compound, symmetry, functional, electron occupation of the 5p subshell per barium atom, occupied Ba 5p band center relative to the valence band maximum [eV], electron occupation of the 3d subshell per nickel atom, occupied Ni 3d band center relative to the valence band maximum [eV], electron occupation of the 2p subshell per oxygen atom, occupied O 2p band center relative to the valence band maximum [eV]
BaNiO2, Cmcm, r²SCAN+U, 5.9, -12.19, 8.4, -2.46, 5.1, -3.46